DFT results

MgZn2Hg3S5Se [Cm] / r2SCAN / Zn–neighbour distance averaged over the 4 closest atoms 2.368 Å / Hg–neighbour distance averaged over the 4 closest atoms 2.576 Å
MoLaBa2O6 [No. 14] / r2SCAN+U shifted to the HSE06 gap / refractive index in the long-wavelength limit 2.23 / ε_∞ 4.98 / real refractive index (589 nm) 1.86 / birefringence in the long-wavelength limit 0.023 / birefringence at 589 nm 0.311 / direct absorption onset at α = 1 μm⁻¹ 1.79 eV
Sr2CaTeO6 [P21/c], at 300 K / r2SCAN / lattice thermal conductivity κ_L of an individual 100 nm crystallite along the a axis 1.9 W/m·K / b-axis lattice thermal conductivity of a single 100 nm grain 1.9 W/m·K / single-grain lattice thermal conductivity κ_l (c axis, 100 nm grain) 2.1 W/m·K
MgB2C2 [Cmce] / HSE06 + SOC / S_a (undoped, 900 K) -297 μV/K / Seebeck coefficient along b at zero doping and T = 900 K 308 μV/K / intrinsic Seebeck coefficient along the c axis at 900 K -71 μV/K